Computed values

| compound | space group | system | theory | result |
|---|---|---|---|---|
| Ba2SrUO6 | R-3 | gap: HSE06, wavelength: 589, thickness: 500 | an independent-particle absorption spectrum (PBEsol, shifted to HSE06's gap) | calculated absorption onset relative to the band gap 0.55 eV; spread in the absorption edge across light polarizations 0.17 eV; optical absorption coefficient α at 589 nm 0.00 per μm; theoretical maximum solar cell efficiency for a film 500 nm thick 0.0 %; Abbe number 34.5 |
| antifluorite rubidium selenide | - | biaxially strained by -1.5% in the (001) plane | DFT-LDA | average electron effective mass 0.30 m0 |